Simulation summary

| formula | space group | case | theory | result |
|---|---|---|---|---|
| ordered Zr$_{0.75}$Ti$_{0.25}$O$_{2}$ | P$\bar{4}$3m, #215 | under an applied pressure of 2.5 GPa | PET-OMAD-S (machine-learned potential) | volume per atom 11 Å3/atom |
| MgV$_{8}$(PO$_{4}$)$_{12}$ | P1, #1 | - | r2SCAN+U | distance to the convex hull 25 meV atom⁻¹; density 3.15 g/cm³ |